Task: estimate the r²SCAN with HSE06 band edges result for a substitutional F impurity at the O site (F_O) in orthorhombic Ca2PdO4 (Pbam) (Wyckoff site 4h, x = 0.13, y = 0.8, z = 0.5, in equilibrium with the competing phases the compound would decompose into) (remark: further charges may be stable).
Answer: formation energy with Fermi level at valence band top (charge +1) -0.43 eV

Task: estimate the r2SCAN result for a (101) slab of orthorhombic TaNiB2 (Pnma) (top layer 2 Ni, then 2 B).
Answer: outer atoms move out from slab middle (Ni) -0.05 Å

Q: What does HSE06 give for C10H10Cl4MnN2 (C2/c)?
A: The calculated band gap is 2.0 eV.

Task: estimate the r²SCAN+rVV10 result for rhombohedral TlAtBr2 (R-3m).
Answer: mean Bader basin volume (Tl) 33.1 Å³, mean Bader basin volume (At) 55.1 Å³ and mean Bader basin volume (Br) 40.4 Å³

Task: estimate the r2SCAN result for the (101) surface of Fe4NiPt2 (I4/mmm).
Answer: work function 4.3 eV

Task: estimate the r²SCAN+rVV10 result for monoclinic Sc3Te2Se2 (C2/m).
Answer: volume 26 Å³/atom

Q: What does r2SCAN give for rhombohedral Ba2Au6GaSi2 (R-3m)?
A: The volume is 25 Å³/atom.

Task: estimate the r2SCAN result for MnNiAs (F-43m).
Answer: largest atomic moment 3.74 μB, magnetisation 1.06 T, size of the spin polarisation at Fermi level 81 % and lead of parallel spins over the best other order 189 meV per magnetic atom

Task: estimate the r²SCAN+U result for monoclinic MnFeSi2O6 (C2/c).
Answer: net magnetic moment 0.0 μB/atom

Q: What does r2SCAN give for tetragonal PtSnO4 (I4_1md) (600 K)?
A: The lattice thermal conductivity is 8.2 W/(m K), the isotopically pure lattice thermal conductivity is 8.3 W/(m K), the lattice thermal conductivity in 100 nm grains is 6.3 W/(m K), the lattice thermal diffusivity is 2.5 mm²/s, the isochoric heat capacity is 3.28 MJ/(m³ K) and the heat capacity weighted anharmonic linewidth percent of frequency is 2.4.

Q: What does r2SCAN give for monoclinic Ca3In4Al2 (C2/m)?
A: The absorption of a small sphere in water (400 to 700 nm) is 15 μm²/μm³ and the absorption of a small sphere in water (700 to 1350 nm) is 3.9 μm²/μm³.

Task: estimate the r²SCAN+U result for K2MnF4 (I4/mmm).
Answer: Neel temperature 38 K, mean field temperature 93 K, Curie Weiss temperature -97 K, magnon bandwidth 9.6 meV and fastest magnon speed 4.3 km/s
In the lab, it shows a Néel temperature of 42.3 K.